First-principles data

[r2SCAN] LaSeF (P63/mmc): magnetic moment = 0.00 μB/formula unit
[HSE06] Cs2RhCl2Br4 (I4/mmm) (remark: another spin order may be lower): M_tot per f.u. = 1.00 μB